Crystal; Space group; System; Theory; Band gap used in the calculation (HSE06 with spin-orbit coupling) [eV]
PbGeS2; P21/c; temperature: 600, bands: hse06, carriers: electrons, doping: 19; r2SCAN's bands fitted to HSE06's (with spin-orbit coupling); 1.53
HgAsP; P41212; temperature: 600, bands: hse06, carriers: holes, doping: 19; r2SCAN's bands fitted to HSE06's (with spin-orbit coupling); 1.02